DFT results

compound; symmetry; case; functional; remark; HSE06 depth of the defect's deepest level from the nearer band edge [eV]; Cl donor level below the conduction band minimum (HSE06) [eV]
Lu₂SeS₂; Immm; Cl substituting for S; a hydrogen-like model (on r2SCAN+rVV10's band mass); a hydrogen-like estimate; 0.03; 0.03